DFT results

[PBEsol] RhSn [P213]: modulus of rigidity = 64 GPa, modulus of elasticity in tension = 169 GPa